DFT results

Crystal; Symmetry; Theory; Result
TiPd₄Au₂; C2/m; r2SCAN; "Drude plasma energy ħΩ_p 3.76 eV; Fermi velocity v_F (rms) 3.68 ×10⁵ m/s; product of electrical resistivity ρ and carrier mean free path λ 13.9 ×10⁻¹⁶ Ω m²; minimum plasma frequency 3.43 eV; ħω_p (max) 4.25 eV; best-axis ρλ 12.4 ×10⁻¹⁶ Ω m²"
Ca₂Au₆In; P3̄m1; r2SCAN; "Drude plasma energy ħΩ_p 4.99 eV; Fermi velocity v_F (rms) 8.35 ×10⁵ m/s; product of electrical resistivity ρ and carrier mean free path λ 17.8 ×10⁻¹⁶ Ω m²; minimum plasma frequency 3.53 eV; ħω_p (max) 5.58 eV; best-axis ρλ 14.9 ×10⁻¹⁶ Ω m²"
LaPdPt₄; P6̄m2; r2SCAN; "Drude plasma energy ħΩ_p 4.43 eV; Fermi velocity v_F (rms) 4.73 ×10⁵ m/s; product of electrical resistivity ρ and carrier mean free path λ 12.5 ×10⁻¹⁶ Ω m²; minimum plasma frequency 3.97 eV; ħω_p (max) 5.22 eV; best-axis ρλ 8.52 ×10⁻¹⁶ Ω m²"
Y₂InS; R3̄m; r2SCAN+rVV10; "Drude plasma energy ħΩ_p 3.73 eV; Fermi velocity v_F (rms) 5.40 ×10⁵ m/s; product of electrical resistivity ρ and carrier mean free path λ 19.9 ×10⁻¹⁶ Ω m²; minimum plasma frequency 3.22 eV; ħω_p (max) 3.96 eV; best-axis ρλ 18.3 ×10⁻¹⁶ Ω m²"
SrAuAl₄; Cmcm; r2SCAN; "Drude plasma energy ħΩ_p 4.77 eV; Fermi velocity v_F (rms) 8.04 ×10⁵ m/s; product of electrical resistivity ρ and carrier mean free path λ 18.5 ×10⁻¹⁶ Ω m²; minimum plasma frequency 3.43 eV; ħω_p (max) 5.55 eV; best-axis ρλ 14.4 ×10⁻¹⁶ Ω m²"
La₄IrIn₂; C2/m; r2SCAN; "Drude plasma energy ħΩ_p 2.47 eV; Fermi velocity v_F (rms) 2.67 ×10⁵ m/s; product of electrical resistivity ρ and carrier mean free path λ 23.2 ×10⁻¹⁶ Ω m²; minimum plasma frequency 2.19 eV; ħω_p (max) 2.91 eV; best-axis ρλ 18.2 ×10⁻¹⁶ Ω m²"
Eu₂NH; R3̄m; r2SCAN; "Drude plasma energy ħΩ_p 1.30 eV; Fermi velocity v_F (rms) 1.12 ×10⁵ m/s; product of electrical resistivity ρ and carrier mean free path λ 42.3 ×10⁻¹⁶ Ω m²; minimum plasma frequency 0.89 eV; ħω_p (max) 1.46 eV; best-axis ρλ 35.1 ×10⁻¹⁶ Ω m²"
MgCu₆Si₂; P4/mmm; r2SCAN; "Drude plasma energy ħΩ_p 6.25 eV; Fermi velocity v_F (rms) 8.37 ×10⁵ m/s; product of electrical resistivity ρ and carrier mean free path λ 11.1 ×10⁻¹⁶ Ω m²; minimum plasma frequency 5.16 eV; ħω_p (max) 6.73 eV; best-axis ρλ 9.78 ×10⁻¹⁶ Ω m²"
Sr2Ir2ZnGa; Ibam; r2SCAN; "Drude plasma energy ħΩ_p 3.25 eV; Fermi velocity v_F (rms) 6.85 ×10⁵ m/s; product of electrical resistivity ρ and carrier mean free path λ 34.4 ×10⁻¹⁶ Ω m²; minimum plasma frequency 1.42 eV; ħω_p (max) 3.89 eV; best-axis ρλ 24.9 ×10⁻¹⁶ Ω m²"
CaMg₃Ag; Cmmm; r2SCAN; "Drude plasma energy ħΩ_p 5.23 eV; Fermi velocity v_F (rms) 7.52 ×10⁵ m/s; product of electrical resistivity ρ and carrier mean free path λ 14.3 ×10⁻¹⁶ Ω m²; minimum plasma frequency 4.35 eV; ħω_p (max) 5.82 eV; best-axis ρλ 12.4 ×10⁻¹⁶ Ω m²"
Cu₇Si; Fm3̄m; r2SCAN; "Drude plasma energy ħΩ_p 5.99 eV; Fermi velocity v_F (rms) 8.40 ×10⁵ m/s; product of electrical resistivity ρ and carrier mean free path λ 12.1 ×10⁻¹⁶ Ω m²"
DyZn₁₂; I4/mmm; r2SCAN; "Drude plasma energy ħΩ_p 5.91 eV; Fermi velocity v_F (rms) 10.9 ×10⁵ m/s; product of electrical resistivity ρ and carrier mean free path λ 15.9 ×10⁻¹⁶ Ω m²; minimum plasma frequency 5.17 eV; ħω_p (max) 7.18 eV; best-axis ρλ 11.1 ×10⁻¹⁶ Ω m²"
Ti6IrPd; I4/mmm; r2SCAN; "Drude plasma energy ħΩ_p 3.32 eV; Fermi velocity v_F (rms) 2.60 ×10⁵ m/s; product of electrical resistivity ρ and carrier mean free path λ 12.5 ×10⁻¹⁶ Ω m²; minimum plasma frequency 2.52 eV; ħω_p (max) 3.66 eV; best-axis ρλ 10.5 ×10⁻¹⁶ Ω m²"
Mg₈Pt₂Cu; C2/m; r2SCAN; "Drude plasma energy ħΩ_p 6.02 eV; Fermi velocity v_F (rms) 8.75 ×10⁵ m/s; product of electrical resistivity ρ and carrier mean free path λ 12.4 ×10⁻¹⁶ Ω m²; minimum plasma frequency 5.43 eV; ħω_p (max) 6.36 eV; best-axis ρλ 11.1 ×10⁻¹⁶ Ω m²"
Au2Sn3; C2/m; r2SCAN; "Drude plasma energy ħΩ_p 4.90 eV; Fermi velocity v_F (rms) 7.88 ×10⁵ m/s; product of electrical resistivity ρ and carrier mean free path λ 17.1 ×10⁻¹⁶ Ω m²; minimum plasma frequency 3.82 eV; ħω_p (max) 5.68 eV; best-axis ρλ 13.1 ×10⁻¹⁶ Ω m²"
Ag₅Ga₂; C2/c; r2SCAN; "Drude plasma energy ħΩ_p 6.32 eV; Fermi velocity v_F (rms) 9.94 ×10⁵ m/s; product of electrical resistivity ρ and carrier mean free path λ 12.8 ×10⁻¹⁶ Ω m²; minimum plasma frequency 6.02 eV; ħω_p (max) 6.67 eV; best-axis ρλ 11.6 ×10⁻¹⁶ Ω m²"
ThRh₂Cd; P4/mmm; r2SCAN; "Drude plasma energy ħΩ_p 3.12 eV; Fermi velocity v_F (rms) 5.56 ×10⁵ m/s; product of electrical resistivity ρ and carrier mean free path λ 32.5 ×10⁻¹⁶ Ω m²; minimum plasma frequency 2.83 eV; ħω_p (max) 3.25 eV; best-axis ρλ 31.5 ×10⁻¹⁶ Ω m²"
Cu₁₈Ga; R3̄; r2SCAN; "Drude plasma energy ħΩ_p 7.39 eV; Fermi velocity v_F (rms) 9.24 ×10⁵ m/s; product of electrical resistivity ρ and carrier mean free path λ 8.67 ×10⁻¹⁶ Ω m²; minimum plasma frequency 7.03 eV; ħω_p (max) 7.57 eV; best-axis ρλ 8.36 ×10⁻¹⁶ Ω m²"
CoRuZnGe; F-43m; r2SCAN; "Drude plasma energy ħΩ_p 4.94 eV; Fermi velocity v_F (rms) 6.60 ×10⁵ m/s; product of electrical resistivity ρ and carrier mean free path λ 13.6 ×10⁻¹⁶ Ω m²"
Zr₄Rh₃Cu; Pmmm; r2SCAN; "Drude plasma energy ħΩ_p 5.19 eV; Fermi velocity v_F (rms) 4.93 ×10⁵ m/s; product of electrical resistivity ρ and carrier mean free path λ 9.35 ×10⁻¹⁶ Ω m²; minimum plasma frequency 4.21 eV; ħω_p (max) 6.13 eV; best-axis ρλ 6.62 ×10⁻¹⁶ Ω m²"
Sc₄PNS₂; P2/m; r2SCAN; "Drude plasma energy ħΩ_p 3.75 eV; Fermi velocity v_F (rms) 5.11 ×10⁵ m/s; product of electrical resistivity ρ and carrier mean free path λ 18.7 ×10⁻¹⁶ Ω m²; minimum plasma frequency 3.39 eV; ħω_p (max) 4.03 eV; best-axis ρλ 16.5 ×10⁻¹⁶ Ω m²"
Sr₂CaRh₂; Immm; r2SCAN; "Drude plasma energy ħΩ_p 3.27 eV; Fermi velocity v_F (rms) 5.04 ×10⁵ m/s; product of electrical resistivity ρ and carrier mean free path λ 24.9 ×10⁻¹⁶ Ω m²; minimum plasma frequency 2.79 eV; ħω_p (max) 3.91 eV; best-axis ρλ 19.3 ×10⁻¹⁶ Ω m²"
LaPtCu₄; F4̄3m; r2SCAN; "Drude plasma energy ħΩ_p 4.17 eV; Fermi velocity v_F (rms) 4.11 ×10⁵ m/s; product of electrical resistivity ρ and carrier mean free path λ 12.8 ×10⁻¹⁶ Ω m²"
BaCaMg₂Ga₂; P3̄m1; r2SCAN; "Drude plasma energy ħΩ_p 3.14 eV; Fermi velocity v_F (rms) 4.59 ×10⁵ m/s; product of electrical resistivity ρ and carrier mean free path λ 24.0 ×10⁻¹⁶ Ω m²; minimum plasma frequency 2.81 eV; ħω_p (max) 3.30 eV; best-axis ρλ 22.2 ×10⁻¹⁶ Ω m²"
NbNi₁₅Sn₄; P4/mmm; r2SCAN; "Drude plasma energy ħΩ_p 1.88 eV; Fermi velocity v_F (rms) 3.04 ×10⁵ m/s; product of electrical resistivity ρ and carrier mean free path λ 43.7 ×10⁻¹⁶ Ω m²; minimum plasma frequency 1.37 eV; ħω_p (max) 2.09 eV; best-axis ρλ 34.5 ×10⁻¹⁶ Ω m²"
Ba₂Rh₄Sn₃Bi; P4̄m2; r2SCAN; "Drude plasma energy ħΩ_p 3.37 eV; Fermi velocity v_F (rms) 4.26 ×10⁵ m/s; product of electrical resistivity ρ and carrier mean free path λ 20.0 ×10⁻¹⁶ Ω m²; minimum plasma frequency 1.50 eV; ħω_p (max) 3.98 eV; best-axis ρλ 14.4 ×10⁻¹⁶ Ω m²"
CrNi2Pd; P4/mmm; r2SCAN; "Drude plasma energy ħΩ_p 4.88 eV; Fermi velocity v_F (rms) 3.56 ×10⁵ m/s; product of electrical resistivity ρ and carrier mean free path λ 7.95 ×10⁻¹⁶ Ω m²; current spin polarization -13 %"
V₁₂MoSi₃; Pmmm; r2SCAN; "Drude plasma energy ħΩ_p 2.02 eV; Fermi velocity v_F (rms) 1.53 ×10⁵ m/s; product of electrical resistivity ρ and carrier mean free path λ 19.9 ×10⁻¹⁶ Ω m²; minimum plasma frequency 1.97 eV; ħω_p (max) 2.08 eV; best-axis ρλ 18.7 ×10⁻¹⁶ Ω m²"
Y₄PdAl₃; P4/mmm; r2SCAN; "Drude plasma energy ħΩ_p 3.12 eV; Fermi velocity v_F (rms) 5.02 ×10⁵ m/s; product of electrical resistivity ρ and carrier mean free path λ 26.3 ×10⁻¹⁶ Ω m²; minimum plasma frequency 2.28 eV; ħω_p (max) 3.47 eV; best-axis ρλ 21.6 ×10⁻¹⁶ Ω m²"
Cu₂Au₄Ga; I4/mmm; r2SCAN; "Drude plasma energy ħΩ_p 6.63 eV; Fermi velocity v_F (rms) 9.71 ×10⁵ m/s; product of electrical resistivity ρ and carrier mean free path λ 11.2 ×10⁻¹⁶ Ω m²; minimum plasma frequency 6.34 eV; ħω_p (max) 6.77 eV; best-axis ρλ 10.9 ×10⁻¹⁶ Ω m²"
ScPtCuSn; F4̄3m; r2SCAN; "Drude plasma energy ħΩ_p 3.94 eV; Fermi velocity v_F (rms) 5.64 ×10⁵ m/s; product of electrical resistivity ρ and carrier mean free path λ 18.2 ×10⁻¹⁶ Ω m²"
Ti4Pt5Al; P4/mmm; r2SCAN; "Drude plasma energy ħΩ_p 4.07 eV; Fermi velocity v_F (rms) 3.86 ×10⁵ m/s; product of electrical resistivity ρ and carrier mean free path λ 11.9 ×10⁻¹⁶ Ω m²; minimum plasma frequency 1.03 eV; ħω_p (max) 4.93 eV; best-axis ρλ 8.14 ×10⁻¹⁶ Ω m²"